Calculated properties

[rev-vdW-DF2] monoclinic BClBrI in P2_1/m: unit cell volume = 254.7 Å³, number of atoms in the cell = 8
[MACE-MPA-0 (machine-learned potential)] MoRu3Al2 in P4/mmm: unit cell volume = 84.19 Å³, number of atoms in the cell = 6
[DFT-r2SCAN] orthorhombic SnCuInAg in Pmn2_1: unit cell volume (8 atoms) = 164.0 Å³
[DFT-PBEsol] InGaN2 in P3m1: unit cell volume = 53.59 Å³, number of atoms in the cell = 4, volume per atom = 13.40 Å³
[DFT-PBEsol] cubic Rb4H3I in Pm-3m: unit cell volume = 293.8 Å³, number of formula units Z = 1, volume per atom = 36.72 Å³
[DFT-HSE06] zinc-blende CdSe in F-43m: unit cell volume = 231.9 Å³, number of formula units Z = 4, volume per atom = 28.99 Å³
[r²SCAN+U] NaCaScWO6 in P21: unit cell volume = 236.8 Å³, number of atoms in the cell = 20
[PET-OMat-S (machine-learned potential)] rhombohedral ZrHfAsP in R3m: unit cell volume (hexagonal axes, 12 atoms) = 230.2 Å³
[DFT-PBEsol] ZrTiSi2 in P21/m: unit cell volume = 127.9 Å³, number of atoms in the cell = 8, volume per atom = 15.99 Å³
[DFT-PBE] SiC in R3m: unit cell volume (hexagonal axes, Z = 30) = 637.2 Å³
[DFT-r2SCAN] La3NbSn2Sb3 in P63/mcm: unit cell volume (Z = 2) = 502.4 Å³, volume per atom = 27.91 Å³
[DFT-r2SCAN] monoclinic Ag5Ca4Ge3 in Cm: unit cell volume (24 atoms) = 524.4 Å³
[DFT-r2SCAN] Sr2CoSbO6 in P4/m: unit cell volume (Z = 1) = 124.2 Å³, volume per atom = 12.42 Å³
[PET-OMat-S (machine-learned potential)] Hf2ZrSiO8 in R3m: unit cell volume (hexagonal axes, 36 atoms) = 370.0 Å³
[DFT-r2SCAN] anti-CdI2-type Ag2F: unit cell volume (Z = 1) = 44.44 Å³
[DFT-HSE06] tetragonal GaTa2 in I4/mmm: unit cell volume = 102.2 Å³, number of atoms in the cell = 6